Q: What does DFT (r2SCAN) give for CaTiO₃ (calcium titanate) (P4mm)?
A: The m* of holes parallel to the (001) plane is 1.0 m_0 and the c-axis hole mass mh,c is 14 m_0.

Task: estimate the DFT (r2SCAN) result for YHO (R-3m).
Answer: m* of holes parallel to the (001) plane 1.1 m_0 and c-axis hole mass mh,c 1.6 m_0

Task: estimate the r2SCAN+rVV10 result for Tl₃Bi₃NpSe₈ (R3̄m).
Answer: m* of holes parallel to the (001) plane 0.40 m_0 and c-axis hole mass mh,c 0.67 m_0

Task: estimate the r2SCAN+rVV10 result for Ag₂ZnP₂S₆ (C2/c).
Answer: hole effective mass along b 1.1 m_0, effective mass of holes at 4° to the ab-plane normal 2.0 m_0 and hole mass 4° off the a-axis 2.6 m_0